First-principles data

## CoNbRu3Ti3 (space group P4mm)
r²SCAN results
cell volume V (8 atoms): 116.0 Å³

## AlPt2Ti (space group Fm-3m)
PBEsol results
cell volume V (Z = 4): 240.0 Å³

## Bi2Cu2O4Te2Y (space group I4/mmm)
rev-vdW-DF2 results
cell volume V (22 atoms): 403.2 Å³

## CaPb3Sr5 (space group P4/nmm)
r²SCAN results
cell volume V (Z = 2): 762.7 Å³

## HfS3SeZr (space group Pm)
HSE06+D3 results
cell volume V: 142.4 Å³
number of formula units Z: 1

## AgIn5S4Se4 (space group P-42m)
BLYP results
cell volume V: 435.1 Å³
number of formula units Z: 1

## C4H6N2S2Sn (space group Pmmn)
SevenNet-0+D3(BJ) (machine-learned potential) results
cell volume V (Z = 2): 389.5 Å³

## AsSn2Te (space group R3m)
r²SCAN results
cell volume V (hexagonal axes): 346.4 Å³
number of atoms in the cell: 12

## Li2O6TaV (space group R-3)
CHGNet 0.3.0 (machine-learned potential) results
cell volume V (hexagonal axes, 30 atoms): 310.2 Å³
volume per atom: 10.34 Å³

## BeCd3S4 (space group I-42m)
r²SCAN results
cell volume V (16 atoms): 353.0 Å³

## Pd3Sr2 (space group Immm)
HSE06 results
cell volume V (10 atoms): 236.7 Å³

## CsH (space group Cmcm)
r2SCAN+rVV10 results
cell volume V: 225.4 Å³
number of formula units Z: 4
volume per atom: 28.17 Å³

## HoMn2O5 (space group Pbam)
r2SCAN+U results
cell volume V: 346.6 Å³
number of atoms in the cell: 32
volume per atom: 10.83 Å³

## O7P2Si (space group P6_3/m)
r²SCAN results
cell volume V: 232.0 Å³
number of formula units Z: 2

## As2CaIrRu (space group I-4m2)
OFR2 results
cell volume V (10 atoms): 184.7 Å³

## Al2BiLaO6 (space group P-3m1)
PBE results
cell volume V (10 atoms): 135.0 Å³

## ordered CoGe0.25Si0.75 (space group R3)
PBE results
cell volume V (hexagonal axes, 24 atoms): 270.2 Å³
volume per atom: 11.26 Å³

## As2MgPb2 (space group P-3m1)
r2SCAN+rVV10 results
cell volume V (5 atoms): 132.0 Å³

## F6GaInK2 (space group R-3)
r²SCAN results
cell volume V (hexagonal axes): 505.5 Å³
number of formula units Z: 3
volume per atom: 16.85 Å³

## CeCo11Os (space group Imm2)
PBE results
cell volume V: 326.6 Å³
number of atoms in the cell: 26

## CeAuSn (space group P63mc)
PBEsol results
cell volume V (Z = 2): 143.7 Å³
volume per atom: 23.94 Å³

## AsFrPb (space group R3m)
r2SCAN+rVV10 results
cell volume V (hexagonal axes, 9 atoms): 342.8 Å³

## BaO7Sn2Zr (space group C2)
PBEsol results
cell volume V (Z = 2): 351.2 Å³

## AgBiCs2 (space group Cmcm)
r2SCAN+rVV10 results
cell volume V (16 atoms): 680.6 Å³